alpha-PbO2-type GeO2 in Pbcn was studied in DFT (r2SCAN), where its conventional cell volume (Z = 4) equals 109.6 Å³ and its volume per atom equals 9.130 Å³.

Within r2SCAN+rVV10, Sr2BeAs2 in #132 is found to have a conventional cell volume of 248.6 Å³ and a number of formula units Z of 2.

Within DFT (r2SCAN), Tl2RuCl2Br4 in C2/m is found to have a conventional cell volume of 525.1 Å³ and a number of formula units Z of 2.

Within DFT (PBEsol), MoPd in #51 is found to have a conventional cell volume (Z = 2) of 58.75 Å³.

KCuAl2Se4 in #82 was studied in PET-MAD-S 1.6+D3(BJ) (machine-learned potential), where its conventional cell volume equals 394.3 Å³ and its number of formula units Z equals 2.

Mn2W7 in #164 was studied in optPBE-vdW, where its conventional cell volume equals 137.7 Å³, its number of atoms in the cell equals 9 and its volume per atom equals 15.30 Å³.

orthorhombic Gd2TiO5 was studied in r2SCAN+U, where its conventional cell volume equals 445.8 Å³ and its number of formula units Z equals 4.

Within PET-MAD-S 1.6 (machine-learned potential), AgPdIn2Bi2 in #22 is found to have a conventional cell volume (24 atoms) of 571.5 Å³.

Co3RuNi4 in #123 was studied in DFT (PBEsol), where its conventional cell volume (Z = 1) equals 86.67 Å³ and its volume per atom equals 10.83 Å³.

LaBi2O4Cl in P4/mmm was studied in revTPSS, where its conventional cell volume equals 141.6 Å³ and its number of formula units Z equals 1.

Within MS2, Dy2S3 in #62 is found to have a conventional cell volume (20 atoms) of 422.4 Å³.

Sr3Sc2Cu2O5Se2 in #139 was studied in hybrid DFT (HSE06), where its conventional cell volume equals 450.3 Å³, its number of atoms in the cell equals 28 and its volume per atom equals 16.08 Å³.

Within DFT (PBEsol), Ag2In in #63 is found to have a conventional cell volume of 219.5 Å³ and a number of atoms in the cell of 12.

Within DFT (LDA), Na2TlNbO4 in I-42m is found to have a conventional cell volume (Z = 2) of 248.5 Å³.

LaRhGe3 in #107 was studied in PET-OMat-S (machine-learned potential), where its conventional cell volume equals 202.7 Å³, its number of formula units Z equals 2 and its volume per atom equals 20.27 Å³.

Within hybrid DFT (HSE06), NbPt2Ge3 in #6 is found to have a conventional cell volume of 100.7 Å³ and a number of formula units Z of 1.

GeWTe3 in P2/m was studied in r2SCAN+rVV10, where its conventional cell volume (Z = 2) equals 288.0 Å³ and its volume per atom equals 28.80 Å³.

Within DFT (r2SCAN), ZnCdIn4O8 in #216 is found to have a conventional cell volume of 751.5 Å³ and a number of formula units Z of 4.

In2TeSe in #160 was studied in DFT (LDA), where its conventional cell volume (hexagonal axes) equals 374.5 Å³ and its number of atoms in the cell equals 12.

Within DFT (r2SCAN), In4AsBi3 in #25 is found to have a conventional cell volume of 286.3 Å³ and a number of formula units Z of 1.

Within DFT (r2SCAN), Na3Sr2CaAsSb2 in #38 is found to have a conventional cell volume (18 atoms) of 529.1 Å³.

Mn9(PO4)8 in P-1 was studied in r2SCAN+U, where its conventional cell volume equals 632.1 Å³, its number of formula units Z equals 1 and its volume per atom equals 12.90 Å³.

Within DFT (PBEsol), Mg3Zr4 in I4/mmm is found to have a conventional cell volume of 311.6 Å³ and a number of formula units Z of 2.

Within r2SCAN+SOC, Cu2GeSe2Te in Imm2 is found to have a conventional cell volume of 278.5 Å³ and a number of atoms in the cell of 12.